Calculated properties

Within PET-OMat-S (machine-learned potential), BaGe3Te4 (#6) is found to have a conventional cell volume of 261.1 Å³, a number of atoms in the cell of 8 and a volume per atom of 32.64 Å³.
Hg2MgSeTe2 (#119) was studied in SevenNet-l3i5 (machine-learned potential), where its conventional cell volume equals 409.3 Å³ and its number of atoms in the cell equals 12.